AlInN2 (space group P3m1), -3.6% biaxial strain in the (10-10) plane; CHGNet 0.3.0 (machine-learned potential); strain energy: 25.76 meV/atom; avg. in-plane stress (+ = tension): -8.262 GPa
antifluorite lithium selenide (space group Fm-3m), -2% uniaxial strain along [111]; PBEsol; strain energy: 1.499 meV/atom; axial stress under uniaxial loading (tensile positive): -1.390 GPa
HfWSbP (space group Imm2), +2.4% biaxial strain in the (001) plane; PET-MAD-S 1.6 (machine-learned potential); strain energy: 17.53 meV/atom; avg. in-plane stress (+ = tension): 6.043 GPa
α-germanium telluride, -1.6% biaxial strain in the (0001) plane; MACE-MPA-0 (machine-learned potential); strain energy: 3.032 meV/atom; avg. in-plane stress (+ = tension): -1.044 GPa